Computed values

HSE06 hybrid DFT predicts that chalcopyrite magnesium germanium arsenide has a conventional cell volume (Z = 4) of 393.8 Å³.
SevenNet-l3i5 (machine-learned potential) predicts that trigonal InAlGaP3 (P3m1, No. 156) has a conventional cell volume (Z = 1) of 135.2 Å³ and a volume per atom of 22.53 Å³.
r2SCAN meta-GGA predicts that Ga2Al2PAs3 (P3m1) has a conventional cell volume of 177.7 Å³ and a number of formula units Z of 1.
DFT (PBEsol) gives tetragonal vanadium arsenide (VAs) (I4_1md, No. 109) a conventional cell volume (Z = 4) of 117.7 Å³ and a volume per atom of 14.71 Å³.
r2SCAN meta-GGA predicts that orthorhombic Ti2MoHf2N5 (Imm2, No. 44) has a conventional cell volume of 209.9 Å³, a number of formula units Z of 2 and a volume per atom of 10.49 Å³.
SevenNet-0 (machine-learned potential) gives monoclinic GaAlAg2O4 (P2/m, No. 10) a conventional cell volume (8 atoms) of 95.63 Å³ and a volume per atom of 11.95 Å³.
SevenNet-l3i5 (machine-learned potential) predicts that KHS (Cmcm) has a conventional cell volume of 285.0 Å³ and a number of formula units Z of 4.
DFT (PBEsol) predicts that rhombohedral BiTlNaCs (R3m, No. 160) has a conventional cell volume (hexagonal axes) of 485.8 Å³ and a number of formula units Z of 3.